Simulation summary

Sc4GaC2Bi in P-6m2 | MS-B86bl | electronic density of states near the Fermi level (within about 0.4 eV) 0.339 states/eV per atom
HgCdO2 in R-3m, holes | r2SCAN+SOC (remark: The undoped crystal's own electrons and holes change the coefficient by 10 μV/K or more up to 10¹⁹ per cm³ at 900 K, and the second set's often at heavier doping and lower temperature too. Those values hang on the gap, and on giving electrons and holes the same relaxation time. r2SCAN usually makes a gap too narrow. HSE06 gives these bands a gap of 1.96 eV) | thermopower S with 1e+18 carriers/cm³ at 600 K 804 μV K⁻¹ | thermopower S with 1e+19 carriers/cm³ at 600 K 607 μV K⁻¹ | thermopower S with 1e+20 carriers/cm³ at 600 K 409 μV K⁻¹ | thermopower S with 1e+21 carriers/cm³ at 600 K 213 μV K⁻¹